Simulation summary

| Formula | Symmetry | Theory | Remark | Result |
|---|---|---|---|---|
| Mg3VNi2 | Fd-3m | r2SCAN meta-GGA | - | magnetic moment 0.00 μB/formula unit |
| AgIn5Te4S4 | P-42m | r2SCAN+rVV10 | - | magnetic moment per formula unit 0.00 μB |
| crednerite CuMnO2 | - | DFT (PBE) | - | net magnetic moment 0.00 μB per formula unit |
| Y2Hf2N3 | R-3m | r2SCAN meta-GGA | the magnetic order is undecided | magnetic moment 0.52 μB per formula unit |
| TlV2O5 | Cc | r2SCAN meta-GGA | - | total magnetic moment 0.00 μB per formula unit |
| L12 CoPt3 | - | HSE12s | - | magnetic moment 3.64 μB/formula unit |
| Na4CuO4 | P-1 | r2SCAN meta-GGA | - | magnetic moment 0.00 μB per formula unit |
| TbRh2Ge2 | I4/mmm | r2SCAN meta-GGA | other calculations of this phase find no net moment | magnetic moment 6.19 μB per formula unit |
| SrSiN2 | I-42d | r2SCAN+rVV10 | - | magnetic moment 0.00 μB/formula unit |
| Fr2SbF8 | C2/m | r2SCAN meta-GGA | - | magnetic moment 1.00 μB/formula unit |
| Al2VSe4 | P-3m1 | r2SCAN+rVV10 | - | total spin moment 0.00 μB per formula unit |
| Dy2CuGe4O12 | P-1 | r2SCAN meta-GGA | 4f moments left out; the magnetic order is undecided | net magnetic moment 1.00 μB per formula unit |
| L12 Pd3Fe | - | HSE06 hybrid DFT | - | net magnetic moment 4.55 μB/formula unit |
| CrCu3Te4 | P-43m | HSE06 hybrid DFT | other calculations of this phase find no net moment | magnetic moment 1.24 μB/formula unit |
| stannite Cu2ZnSiTe4 | I-42m | r2SCAN meta-GGA | - | total spin moment per formula unit 0.00 μB |
| TbPtAs | F-43m | PBEsol+U+SOC | another spin order may be lower | magnetic moment 5.95 μB per formula unit |